Simulation summary

| compound | symmetry | system | functional | remark | highest-frequency Γ mode without LO–TO splitting [cm^-1] |
|---|---|---|---|---|---|
| Bi2Te3-type indium(III) telluride | R-3m, no. 166 | uniaxial ε_[0001] = +2.4%, ε⊥ = 0 | HSE06+D3(BJ) | without LO-TO splitting | 160 |